When cerussite (lead carbonate) [Pnma] is calculated with PBEsol, the unit cell volume (20 atoms) is 266.4 Å³. When Al5As3O3 [Pmm2] is calculated with PBEsol, the cell volume (Z = 1) is 210.8 Å³. We ran r2SCAN on MgV2B6 [R-3m] and found that its unit-cell volume (hexagonal axes) is 219.5 Å³ and its number of atoms in the cell is 27. When VMoPd [P4/nmm] is calculated with SevenNet-0 (machine-learned potential), the unit cell volume is 88.17 Å³ and the number of atoms in the cell is 6.